Calculated properties

1. lithium copper oxide (LiCuO$_2$) in R-3m, no. 166: r²SCAN density 4.97 g/cm³, energy above competing phases 20 meV/atom, cohesive energy 4.05 eV/atom
2. LuAu2Al in Fm-3m: r²SCAN density 13.19 g/cm³, energy above competing phases 62 meV/atom, states at Fermi level 0.40 per eV per atom
3. lanthanum gold telluride (LaAuTe) in P-62m, no. 189: GGA-PBE density 8.77 g/cm³, energy above competing phases 44 meV/atom, cohesive energy 4.39 eV/atom
4. ScYH$_4$Cl$_2$ in Pm, no. 6: r2SCAN+rVV10 density 3.30 g/cm³, energy above competing phases 79 meV/atom, cohesive energy 3.86 eV/atom
5. ErAuIn intermetallic in P-62m, no. 189: r²SCAN density 11.96 g/cm³, energy above competing phases -58 meV/atom, states at Fermi level 0.27 per eV per atom
6. CuGaSe2 in P-4m2: r²SCAN density 5.55 g/cm³, cohesive energy 3.51 eV/atom [measured: CuGaSe2 (I-42d): cohesive energy 3.456 eV per atom (mass spectrometry); CuGaSe2 (chalcopyrite, I-42d): density 5.56 g/cm³]
7. Li$_2$GeWO$_6$ in P312, no. 149: r²SCAN density 6.91 g/cm³, cohesive energy 5.33 eV/atom
8. sodium calcium oxide (Na$_2$CaO$_2$) in P-3m1, no. 164: r²SCAN density 2.89 g/cm³, energy above competing phases 61 meV/atom, cohesive energy 4.02 eV/atom
9. potassium metatantalate in Pm-3m, no. 221, +2.4% biaxial strain in the (001) plane: r²SCAN density 6.707 g/cm³, mean distance to the nearest neighbour 2.181 Å, shortest distance from Ta to its first shell of neighbours 1.982 Å, longest distance from Ta to its first shell of neighbours 2.046 Å, strain normal to the (001) plane -0.818 % [measured: unstrained KTaO3 (cubic perovskite, Pm-3m): density 7.022 g/cm³ (calculated from crystal structure)]
10. PbPdC$_2$O$_6$ in P-1, no. 2: r²SCAN density 5.20 g/cm³, energy above competing phases 59 meV/atom, cohesive energy 5.13 eV/atom
11. lead copper tin sulfide (PbCu$_2$Sn$_3$S$_8$) in R-3m, no. 166: r²SCAN density 4.56 g/cm³, cohesive energy 3.64 eV/atom
12. Ra2AuSb in Fm-3m: r²SCAN density 8.39 g/cm³, energy above competing phases 6 meV/atom, cohesive energy 3.23 eV/atom